Simulation summary

DFT-r2SCAN run on BeSiP2 (space group I-42d) finished: convex hull distance ΔE_hull = 0.0 meV per atom, cohesive energy = 4.26 eV per atom, density = 2.46 g cm⁻³
DFT-HSE06 run on BaHgSbH (space group P3m1) finished: theoretical E_gap = 0.53 eV
HSE06 + SOC run on AsIrSe (space group Pca21, #29), mobile holes (h⁺) finished: thermoelectric power (TEP) at 900 K with doping of 1e+18 per cubic centimetre = 747 μV/K, thermoelectric power (TEP) at 900 K with doping of 1e+19 per cubic centimetre = 549 μV/K, thermoelectric power (TEP) at 900 K with doping of 1e+20 per cubic centimetre = 352 μV/K, thermoelectric power (TEP) at 900 K with doping of 1e+21 per cubic centimetre = 166 μV/K
DFT-r2SCAN run on CaIrO3-type Al2O3 (space group Cmcm) finished: Fröhlich coupling constant α for electrons = 2.22, electron polaron binding energy E_p = 191 meV, polaron effective mass m*_p (electron) = 0.58 m₀, Fröhlich α (holes) = 4.67, E_bind of the hole polaron = 423 meV, ⟨ħω_LO⟩ = 84 meV
DFT-r2SCAN run on NiPt4 (space group C2/m, #12) finished: magnetic moment per atom = 0.34 Bohr magnetons per atom
DFT-r2SCAN run on Pr2IrSi3 (space group P6/mmm) finished: E_f = -0.96 eV per atom
r2SCAN+rVV10 run on Cl6CsInTl2 (space group R-3, #148) finished: convex hull distance ΔE_hull = 60 meV per atom, cohesive energy = 3.14 eV per atom, density = 4.35 g cm⁻³, formation enthalpy with spin-orbit coupling = -1.505 eV per atom
DFT-HSE06 run on KGaS2 (space group C2) finished: volume = 31.4 Å³/atom
DFT-r2SCAN run on (111) L12 AuCu3 surface finished: WF = 4.89 eV
DFT-r2SCAN run on YSe2 (space group P21/c) finished: elastic constant C11 = 153 GPa, elastic constant C12 = 44.9 GPa, elastic constant C13 = 36.6 GPa, elastic constant C22 = 118 GPa, elastic constant C23 = 56.6 GPa, elastic constant C33 = 123 GPa
DFT-r2SCAN run on arsenopyrite-type FeSSb finished: elastic constant C44 = 98.5 GPa, elastic constant C55 = 91.1 GPa, elastic constant C66 = 116 GPa, elastic constant C15 = 9.7 GPa, elastic constant C25 = -17.9 GPa, elastic constant C35 = -16.6 GPa
r2SCAN+rVV10 run on C12H6N2O2S2 (space group P21/c, #14) finished: elastic constant C46 = 5.1 GPa